Simulation summary

| compound | symmetry | functional | remark | result |
|---|---|---|---|---|
| rhombohedral NiIrBa$_2$ | R3m | HSE06+D3(BJ) | - | unit cell volume (hexagonal axes, 12 atoms) 366.8 Å³; volume per atom 30.57 Å³ |
| tetragonal SnGe$_2$Te$_3$ | I4/mmm | PBE | - | unit-cell volume (12 atoms) 354.1 Å³; volume per atom 29.51 Å³ |
| hexagonal SnV | P6/mmm | PBEsol | - | unit cell volume (6 atoms) 115.7 Å³ |
| cubic FeMg$_2$Br$_6$ | Fm$\bar{3}$m | PBEsol | doubtful | unit cell volume 866.4 Å³; number of formula units Z 4 |
| ScRh3B | Pm-3m | PET-OMAD-S (machine-learned potential) | - | cell volume V (5 atoms) 67.32 Å³; volume per atom 13.46 Å³ |
| δ-WN | P-6m2 | PET-OMAD-S (machine-learned potential) | - | cell volume V 20.21 Å³; number of atoms in the cell 2; volume per atom 10.11 Å³ |
| cubic Cl | I$\bar{4}$3m | LDA | - | unit cell volume (16 atoms) 557.9 Å³; volume per atom 34.87 Å³ |
| hexagonal Ga$_3$Pd$_2$La | P6/mmm | PBEsol | - | conventional cell volume 107.5 Å³; number of formula units Z 1 |
| orthorhombic AlZnHf | Cmmm | r²SCAN | - | cell volume V 204.2 Å³; number of formula units Z 4 |
| tetragonal TaHfC$_2$ | P4/mmm | r²SCAN | - | unit cell volume 46.84 Å³; number of formula units Z 1 |
| cubic ScYF$_6$ | Fm$\bar{3}$m | PBEsol | - | cell volume V (Z = 4) 583.1 Å³; volume per atom 18.22 Å³ |
| monoclinic Ni$_5$Li$_{11}$O$_{16}$ | Cm | r²SCAN+U | - | cell volume V (64 atoms) 510.7 Å³; volume per atom 7.980 Å³ |
| Ba2Zr7O16 | R-3 | r²SCAN | - | cell volume (hexagonal axes, 75 atoms) 988.5 Å³; volume per atom 13.18 Å³ |
| rhombohedral SnBi$_2$AgTlSe$_3$S$_2$ | R3m | r²SCAN+rVV10 | - | cell volume (hexagonal axes) 777.3 Å³; number of atoms in the cell 30; volume per atom 25.91 Å³ |
| tetragonal SnYbAs | P4/nmm | r²SCAN | - | unit cell volume 155.2 Å³; number of atoms in the cell 6; volume per atom 25.87 Å³ |
| monoclinic CdSn$_4$PbSe$_6$ | P2/m | r²SCAN | - | unit cell volume 324.1 Å³; number of formula units Z 1 |
| orthorhombic Zr$_2$Se | Cmcm | PET-OMAD-S (machine-learned potential) | - | cell volume 253.3 Å³; number of formula units Z 4 |
| Ba4Te3 | R-3m | r²SCAN+rVV10 | - | unit cell volume (hexagonal axes, 21 atoms) 1012 Å³ |
| orthorhombic In$_5$NP$_3$As | Imm2 | PBEsol | - | unit cell volume (Z = 2) 471.1 Å³ |
| tetragonal Hg$_2$ZrSb | I$\bar{4}$m2 | SCAN+rVV10 | - | unit cell volume 174.4 Å³; number of formula units Z 2 |
| Fe13Co3 | P4/mmm | r²SCAN | - | conventional cell volume (16 atoms) 184.0 Å³ |
| CaFe2O4-type La$_2$BaO$_4$ | - | HSE06 | - | unit cell volume 500.6 Å³; number of atoms in the cell 28 |
| ZrWN | P4/nmm | PBEsol | - | cell volume V 85.01 Å³; number of formula units Z 2 |
| tetragonal VMgGe | P4/nmm | LDA | - | volume of the unit cell 95.23 Å³; number of formula units Z 2 |